First-principles data

AuRhGd2 (Amm2, No. 38) by r2SCAN → saturation magnetisation μ_0M_s 1.87 T, spin polarisation at the Fermi level 7 %
Nb2NiO6 (Pbcn, No. 60) by r2SCAN+U → square root of the per-axis mean-square displacement (MSD) of Ni at 0 K 0.039 Å, square root of the per-axis mean-square displacement (MSD) of Nb at 0 K 0.032 Å, square root of the per-axis mean-square displacement (MSD) of O at 0 K 0.054 Å
Ba2ScTaSe6 (Fm-3m) by HSE06 → calculated electronic band gap 0.46 eV
Pd4Si (Cmmm, No. 65), pair of Pd_Si and Si_Pd antisite defects, charge: 0 by r2SCAN → formation energy of a close antisite pair 2.15 eV
Ca2BiO6As (Cmc21, No. 36), (110) face, outermost layer O, subsurface CaO, from the bulk band edges by HSE06 → surface ionization energy 6.07 eV
K2PtS6H6 (P-3, No. 147) by r2SCAN+rVV10 shifted to the HSE06 gap → direct optical absorption onset E_onset at 1 μm⁻¹ 3.18 eV, calculated E_onset − Eg 0.11 eV, direct optical absorption onset E_onset at 10 μm⁻¹ 3.40 eV, absorption coefficient at 589 nm from direct transitions 0.00 per μm, limiting efficiency of a 0.5-micrometre-thick solar cell based on the direct absorption spectrum 2.8 %
ZnRh5Ca2B2 (P4/mbm, No. 127) by r2SCAN → Ca 3d partial density of states at the Fermi level per eV per Ca atom 0.12, Rh 4d partial density of states at the Fermi level per eV per Rh atom 0.37, Zn 3d partial density of states at the Fermi level per eV per Zn atom 0.017, B 2p partial density of states at the Fermi level per eV per B atom 0.21
Rb4Te2S5 (Cm, No. 8) by HSE06 → calculated electronic band gap 2.18 eV